Calculated properties

DFT (PBE) run on monoclinic H5B7O8 [C2, monoclinic] finished: total magnetic moment per formula unit = 0.00 μB
HSEsol run on cubic thallium hafnium chloride [Fm-3m, cubic] finished: total magnetic moment = 0.00 μB/formula unit
WC run on tetragonal PrLuAgZn intermetallic [P4mm, tetragonal] (remark: doubtful; another spin order may be lower) finished: magnetic moment per formula unit = 2.53 μB
r2SCAN meta-GGA run on hexagonal CrPb intermetallic [P6_3/mmc, hexagonal] (remark: not the ground state) finished: magnetic moment per formula unit = 3.65 μB
r2SCAN meta-GGA run on hexagonal HfFe3Ir8 intermetallic [P-62m, hexagonal] finished: net magnetic moment = 0.00 μB/formula unit
r2SCAN meta-GGA run on tetragonal UIrGa5 intermetallic [P4/mmm, tetragonal] finished: total magnetic moment per formula unit = 0.00 μB
DFT (PBEsol) run on rhombohedral MnNi3 intermetallic [R-3m, rhombohedral] finished: total magnetic moment per formula unit = 4.49 μB
r2SCAN meta-GGA run on tetragonal BaAu2Sn2 intermetallic [P4/nmm, tetragonal] finished: total magnetic moment = 0.00 μB per formula unit
rev-vdW-DF2 run on orthorhombic manganese selenate [Cmcm, orthorhombic] (remark: other calculations of this phase find no net moment) finished: magnetic moment = 4.99 μB per formula unit
r2SCAN meta-GGA run on hexagonal sodium magnesium aluminum fluoride NaMgAlF6 [P-6c2, hexagonal] finished: net magnetic moment = 0.00 μB/formula unit
r2SCAN meta-GGA run on trigonal PtFe2 intermetallic [P-3m1, trigonal] (remark: another spin order may be lower) finished: magnetic moment per formula unit = 6.28 μB
ωB97X run on rhombohedral InFeB2O6 [R-3, rhombohedral] (remark: not the ground state) finished: net moment per formula unit = 5.0 μB
r2SCAN+rVV10 run on Ca3Tl5 [Cmcm] finished: magnetic moment = 0.00 μB/formula unit
r2SCAN+U run on FeB3O6 [P-1] finished: total magnetic moment per formula unit = 0.00 μ_B
r2SCAN+rVV10 run on orthorhombic barium tin sulfide Ba3SnS [Pnma, orthorhombic] finished: magnetic moment per formula unit = 0.00 μB
r2SCAN meta-GGA run on trigonal NaFeS2O8 [P-3m1, trigonal] finished: magnetic moment = 0.00 μB per formula unit
r2SCAN+U+rVV10 run on orthorhombic bismuth iron oxide Bi2Fe2O5 [Pna2_1, orthorhombic] finished: net moment per formula unit = 0.00 μB
r2SCAN meta-GGA run on hexagonal SrIn2 intermetallic [P6_3/mmc, hexagonal] finished: total magnetic moment per formula unit = 0.00 μ_B
DFT (PBEsol) run on monoclinic lithium indium cobalt oxide LiInCo2O4 [C2/m, monoclinic] (remark: another spin order may be lower) finished: net magnetic moment = 6.0 μB/formula unit
r2SCAN meta-GGA run on monoclinic potassium sodium ruthenium oxide K3NaRu2O8 [C2/c, monoclinic] finished: total magnetic moment = 0.00 μB per formula unit
r2SCAN+U run on orthorhombic strontium bismuth iron oxide Sr3Bi2Fe2O9 [Imm2, orthorhombic] finished: total magnetic moment per formula unit = 0.00 μ_B
r2SCAN meta-GGA run on orthorhombic Lu2ScTl3 intermetallic [Cmmm, orthorhombic] finished: net magnetic moment = 0.00 μB per formula unit
HSE06 hybrid DFT run on hexagonal SnNi5 intermetallic [P-62m, hexagonal] (remark: doubtful: the cell isn't fully relaxed; another spin order may be lower) finished: magnetic moment per formula unit = 2.75 μB
HSE06 hybrid DFT run on Co3PdNi2 [P2/m] (remark: another spin order may be lower) finished: magnetic moment per formula unit = 8.44 μB
r2SCAN+rVV10 run on ZnMoN2 [P63mc] finished: magnetic moment = 0.00 μB/formula unit
r2SCAN+rVV10 run on LiPdF3 [R-3] finished: total spin moment = 0.00 μB per formula unit
r2SCAN+rVV10 run on orthorhombic lanthanum neodymium tantalum oxide La2Nd3Ta5O20 [Cmc2_1, orthorhombic] (remark: 4f moments left out) finished: total spin moment = 0.00 μB/formula unit
r2SCAN meta-GGA run on cubic cesium potassium cobalt iodide Cs2KCoI6 [Fm-3m, cubic] finished: magnetic moment per formula unit = 0.00 μB
r2SCAN+rVV10 run on monoclinic rhodium zirconium telluride RhZrTe4 [P2_1/m, monoclinic] finished: magnetic moment per formula unit = 0.00 μB
r2SCAN meta-GGA run on trigonal TaWTcC2N [P3m1, trigonal] finished: net magnetic moment = 0.00 μB per formula unit
PBE+U run on rhombohedral sodium chromium bismuth oxide Na2Cr3BiO8 [R-3m, rhombohedral] finished: net magnetic moment = 0.00 μB/formula unit
r2SCAN+rVV10 run on BaSb [C2/m] finished: magnetic moment per formula unit = 0.00 μB